{"formula": "ZnGa2Se4", "sg": "P-42m", "case": "Se on Zn's site, in the growth that favours it most", "xc": "r²SCAN with HSE06 band edges", "E_form (EF at midgap) [eV]": 1.51}